crystal	space group	method	remark	calculated exciton binding energy included in the optical gap [eV]
CaIn₂Se₄	R3̄m, No. 166	the Wannier-Mott model (on r²SCAN's masses and permittivity)	by the Wannier-Mott model	0.04